First-principles data

[r2SCAN+rVV10] Na2BaZnSb2 in Pmc21: avg. Bader charge (Na) = 0.80 e, avg. Bader charge (Ba) = 1.24 e, avg. Bader charge (Zn) = 0.17 e, avg. Bader charge (Sb) = -1.51 e